{"compound": "trigonal BiScUO6", "space_group": "P-31c, No. 163", "method": "r²SCAN", "energy above hull [meV/atom]": 57, "cohesive energy [eV/atom]": 6.07, "density [g/cm³]": 7.50, "formation energy with spin-orbit coupling [eV/atom]": -2.837}
{"compound": "tetragonal Ta3Au", "space_group": "P4mm, No. 99", "method": "r²SCAN", "density [g/cm³]": 17.28, "energy above competing phases [meV/atom]": 38, "cohesive energy [eV/atom]": 6.90, "states at Fermi level [per eV per atom]": 0.85}
{"compound": "trigonal Ca2SF2", "space_group": "P-3m1, No. 164", "method": "r²SCAN", "bulk modulus [GPa]": 73}
{"compound": "BaSeI", "space_group": "Immm", "method": "rVV10", "calculated band gap [eV]": 1.77}
{"compound": "tetragonal SrSc2InGe", "space_group": "I4mm, No. 107", "method": "PET-OMAD-S (machine-learned potential)", "elastic constant C44 [GPa]": 30.37, "Poisson's ratio (Hill average)": 0.290, "longitudinal speed of sound in a polycrystal [km/s]": 4.110, "transverse speed of sound in a polycrystal [km/s]": 2.233, "elastic Debye temperature [K]": 250.9}
{"compound": "ferroelectric CsH2PO4", "method": "r²SCAN", "elastic constant (C46) [GPa]": -2.0}
{"compound": "trigonal SrZnNiF6", "space_group": "P-31c, No. 163", "method": "r2SCAN+U", "energy above hull [meV/atom]": 13, "density [g/cm³]": 4.29}
{"compound": "monoclinic LiScP2O7", "space_group": "P21, No. 4", "method": "r²SCAN", "mean Bader charge (Li) [e]": 0.92, "mean Bader charge (Sc) [e]": 2.21, "mean Bader charge (P) [e]": 3.89, "mean Bader charge (O) [e]": -1.56}
{"compound": "rhombohedral MgSeO3·6H2O", "space_group": "R3, No. 146", "method": "r2SCAN+rVV10", "elastic constant (C11) [GPa]": 77.2, "elastic constant (C12) [GPa]": 43.3, "elastic constant (C13) [GPa]": 21.5, "elastic constant (C33) [GPa]": 31.7, "elastic constant (C44) [GPa]": 9.2, "elastic constant (C14) [GPa]": -1.0}
{"compound": "monoclinic Hf5MoN6", "space_group": "C2/m, No. 12", "system": "(131) surface plane", "method": "r²SCAN", "surface energy [J/m²]": 1.53}
{"compound": "monoclinic CaGa2Br8", "space_group": "C2/m, No. 12", "method": "r2SCAN+rVV10", "mean electron mass [electron masses]": 0.53}
{"compound": "trigonal Ba2SrZr3O9", "space_group": "P3m1, No. 156", "system": "in the Ba2SrTi3O9 lattice", "method": "HSE", "calculated smallest direct gap [eV]": 5.160}